O6Pb2Te (P-31c) / r²SCAN / E above hull 0.0 meV/atom / cohesive energy (E_coh) 3.90 eV/atom / ρ 7.67 g/cm^3 / formation energy with SOC -1.054 eV/atom
o-zirconium(IV) nitride / r²SCAN / rms displacement of Zr along the a axis at 298 K 0.066 angstrom / √⟨u_b²⟩ of Zr at 298 K 0.061 angstrom / u_rms,∥c(Zr, 298 K) 0.061 angstrom / rms displacement of N along the a axis at 298 K 0.072 angstrom / √⟨u_b²⟩ of N at 298 K 0.067 angstrom / u_rms,∥c(N, 298 K) 0.069 angstrom